Calculated properties

Task: estimate the MACE-MPA-0 (machine-learned potential) result for Ga2PN (P-4m2).
Answer: unit cell volume 64.38 Å³ and number of formula units Z 1

Q: What does DFT-r2SCAN give for Y₅Ru₄Rh (P4/mmm)?
A: The unit cell volume is 195.8 Å³ and the number of formula units Z is 1.

Q: What does rMS-RPBEl give for Co₃N (P6₃22)?
A: The conventional cell volume (Z = 2) is 76.29 Å³.

Q: What does DFT-r2SCAN give for KLaMgTeO6 (R3)?
A: The cell volume (hexagonal axes) is 373.2 Å³ and the number of formula units Z is 3.

Task: estimate the DFT (LDA) result for Sb2TeSeBr2 (Pm).
Answer: cell volume 179.0 Å³ and number of atoms in the cell 6

Task: estimate the SevenNet-0+D3(BJ) (machine-learned potential) result for Hf₂Ti₂N₄Br₃Cl (Pm).
Answer: unit cell volume (12 atoms) 227.2 Å³ and volume per atom 18.94 Å³

Task: estimate the PET-OMat-S+D3(BJ) (machine-learned potential) result for TaOBr₃ (Aem2).
Answer: volume of the conventional unit cell (20 atoms) 643.5 Å³ and volume per atom 32.17 Å³

Q: What does DFT-HSE06 give for Na2LiWO3H3 (R3)?
A: The volume of the conventional unit cell (hexagonal axes, 30 atoms) is 373.8 Å³.

Q: What does rVV10 give for PbGeCl2I2 (P-1)?
A: The cell volume V (Z = 2) is 409.5 Å³ and the volume per atom is 34.13 Å³.

Task: estimate the DFT-PBE result for ordered Hf₀.₂₅Zr₀.₇₅N (Pm3̄m).
Answer: volume of the unit cell (8 atoms) 96.14 Å³ and volume per atom 12.02 Å³

Task: estimate the PBE+U result for Pb₃Zr₂TiO₉ (Amm2).
Answer: cell volume V 428.9 Å³, number of formula units Z 2 and volume per atom 14.30 Å³

Task: estimate the r2SCAN+rVV10 result for BaMnSe₃ (P6₃/mmc).
Answer: cell volume V 250.0 Å³ and number of formula units Z 2

Task: estimate the PET-OMat-S (machine-learned potential) result for V₂WCrN₂ (P4mm).
Answer: unit cell volume (6 atoms) 63.16 Å³

Task: estimate the HSE12s+SOC result for Sc3Sb2Se (Immm).
Answer: unit cell volume (12 atoms) 282.7 Å³ and volume per atom 23.56 Å³

Q: What does r2SCAN+rVV10 give for ScVAsSe₂ (P2/m)?
A: The volume of the unit cell (80 atoms) is 1687 Å³ and the volume per atom is 21.09 Å³.

Task: estimate the DFT-r2SCAN result for Na₂GeTeO₆ (R3).
Answer: unit cell volume (hexagonal axes, Z = 3) 359.4 Å³

Q: What does r2SCAN+D3(BJ) give for AgNCO (P21/m)?
A: The unit-cell volume is 112.7 Å³ and the number of atoms in the cell is 8.

Q: What does r2SCAN+D3(BJ)-ATM+SOC give for Ag₂ZnGa₂ (P3̄m1)?
A: The unit cell volume is 88.23 Å³ and the number of formula units Z is 1.

Q: What does r2SCAN+U+rVV10 give for TlCaVCl₆ (P312)?
A: The unit cell volume is 261.2 Å³ and the number of formula units Z is 1.

Task: estimate the DFT-r2SCAN result for alpha-Zr₂N₂S.
Answer: conventional cell volume (Z = 1) 73.00 Å³ and volume per atom 14.60 Å³

Q: What does r2SCAN+rVV10 give for Nd₂(XeF₂)₅(AsF₆)₆ (C2/m)?
A: The unit cell volume (Z = 2) is 1930 Å³.

Q: What does r2SCAN+U give for Ni₁₆Sn₁₅PO₄₈ (R3)?
A: The unit cell volume (hexagonal axes) is 2657 Å³, the number of formula units Z is 3 and the volume per atom is 11.07 Å³.

Task: estimate the PET-OMAD-S (machine-learned potential) result for GaIn₃P₂Sb₂ (Amm2).
Answer: volume of the conventional unit cell (16 atoms) 452.0 Å³ and volume per atom 28.25 Å³

Task: estimate the rVV10 result for HfSn₂S₂Te₃Se (P1).
Answer: volume of the conventional unit cell (Z = 1) 264.0 Å³